Computed values

With r²SCAN, we obtain for RhGeS (P21) (remark: without LO-TO splitting) an ω_max(Γ) of 398 1/cm. With r²SCAN, we obtain for rhombohedral HfMgO3 (#161) a frequency of the highest phonon mode of 762 1/cm, an average phonon frequency ⟨ω⟩ of 367 1/cm, a Debye temperature ΘD based on the mean phonon frequency ⟨ω⟩ of 705 K, a maximum phonon gap width Δω_max of 130 1/cm, a zero-point energy (ZPE) of 68.3 meV per atom and a specific heat at constant volume at 298 K of 0.377 J g⁻¹ K⁻¹. Calculations on cubic Cr2PdTe4 (#227) with r2SCAN+rVV10 (remark: metallic, and in good metals electrons carry most of the heat) yield a bulk-to-shear modulus ratio of 5.25, a vl of 3.56 km s⁻¹, a shear wave velocity of 1.39 km s⁻¹, a mean sound speed of 1.57 km s⁻¹, a characteristic Debye temperature Θ of 159 K and a minimum lattice thermal conductivity κ_min of 0.41 W m⁻¹ K⁻¹. Calculations on tetragonal CuRb2Cl5 (#107) with r2SCAN+rVV10 yield a number of 4p electrons per rubidium atom in filled states of 6.0, a DOS-weighted average of E − E_VBM over occupied Rb 4p states of -9.20 eV, a number of 3d electrons per copper atom in filled states of 9.3, a DOS-weighted average of E − E_VBM over occupied Cu 3d states of -2.93 eV, a number of 3p electrons per chlorine atom in filled states of 5.5 and a DOS-weighted average of E − E_VBM over occupied Cl 3p states of -2.08 eV. Calculations on monoclinic In2ScBiS6 (#11) with r2SCAN+rVV10 yield a slope of Eg versus pressure of -52.3 meV/GPa, a computed band-gap deformation potential dE_g/d ln V of 1.88 eV, a computed slope of the minimum direct gap vs. ln(V/V0) of -2.70 eV and an inverse volume compressibility of 36.0 GPa. With HSE06, we obtain for orthorhombic CuRb2Po2 (#72) ((001)-plane biaxial strain: +1.5%) an average DOS within approximately ±0.2 eV of the Fermi level of 0.610 states/eV per atom. With DD-RSH-CAM, we obtain for Si on the C site in 3C-SiC (remark: further charges may be stable) a luminescence band width at 300 K for capture of an electron by the defect with charge +1 of 0.45 eV. Calculations on L10 IrV with revTPSS yield an E_form of -0.50 eV per atom. With r²SCAN, we obtain for monoclinic Ga7Pd4Ca3 (#12) a volume of 18.5 A^3/atom. With r2SCAN with spin–orbit coupling, we obtain for rhombohedral CoCa (#166) a mL(Co) with spins along the a direction of 0.060 Bohr magnetons. Calculations on a (010)-oriented surface of orthorhombic SnAg2BaS4 (#23) (terminated by 2 S over BaAg2Sn) with r²SCAN yield a shift of the outer S atoms toward the vacuum, relative to the slab midplane of 0.06 angstrom. With r2SCAN+rVV10, we obtain for tetragonal SnMnTl2Se4 (#121) an absolute value of the spin moment μS at the Mn site (SOC included) of 4.31 Bohr magnetons.